Computed values

1. Sr2HfVO6 [C2/m]: HSE06 high-frequency dielectric constant ε_∞ 4.63, refractive index n 2.15, birefringence 0.067, normal-incidence reflectivity from ε_∞ 0.133, α_e 16.4 Å³ per formula unit
2. B4CO4 [I-4]: HSE06 high-frequency dielectric constant ε_∞ 3.58, refractive index n 1.89, birefringence 0.011, normal-incidence reflectivity from ε_∞ 0.095, α_e 6.61 Å³ per formula unit
3. orthorhombic perovskite NaOsO3: r2SCAN and HSE06 high-frequency dielectric constant ε_∞ 9.20, ionic permittivity 22.5, refractive index n 3.03, birefringence 0.051, normal-incidence reflectivity from ε_∞ 0.254, α_e 9.44 Å³ per formula unit
4. BeS [R3m]: HSE06 high-frequency dielectric constant ε_∞ 4.90, refractive index n 2.21, birefringence 0.004, normal-incidence reflectivity from ε_∞ 0.143, α_e 3.90 Å³ per formula unit
5. LiNi2H3P4O14 [Cc]: HSE06, on the structure from r2SCAN+U high-frequency dielectric constant ε_∞ 2.57
6. KF·4H2O [P21/c]: r2SCAN and r2SCAN+rVV10 high-frequency dielectric constant ε_∞ 1.90, ionic permittivity 2.32, refractive index n 1.38, birefringence 0.002, normal-incidence reflectivity from ε_∞ 0.025, α_e 7.87 Å³ per formula unit
7. SrYCuSeS2 [Cmcm]: r²SCAN high-frequency dielectric constant ε_∞ 6.04, ionic permittivity 8.34, refractive index n 2.46, birefringence 0.207, normal-incidence reflectivity from ε_∞ 0.178, α_e 20.8 Å³ per formula unit
8. ZnTaO3 [P-1]: HSE06 high-frequency dielectric constant ε_∞ 5.01, refractive index n 2.24, birefringence 0.294, normal-incidence reflectivity from ε_∞ 0.146, α_e 9.34 Å³ per formula unit
9. monoclinic V2O3: PBEsol+U high-frequency dielectric constant ε_∞ 8.70, ionic permittivity 8.52, refractive index n 2.95, birefringence 0.478, normal-incidence reflectivity from ε_∞ 0.244, α_e 8.62 Å³ per formula unit
10. LaGaTeO6 [P-31c]: HSE06 high-frequency dielectric constant ε_∞ 3.49, refractive index n 1.87, birefringence 0.047, normal-incidence reflectivity from ε_∞ 0.092, α_e 13.1 Å³ per formula unit
11. Sr5O(PO4)3 [P63/m]: HSE06 high-frequency dielectric constant ε_∞ 2.66, refractive index n 1.63, birefringence 0.018, normal-incidence reflectivity from ε_∞ 0.058, α_e 25.7 Å³ per formula unit
12. Zn2FeRh3O8 [R-3m]: r2SCAN+U and HSE06 high-frequency dielectric constant ε_∞ 5.47, ionic permittivity 6.39, refractive index n 2.34, birefringence 0.070, normal-incidence reflectivity from ε_∞ 0.161, α_e 21.9 Å³ per formula unit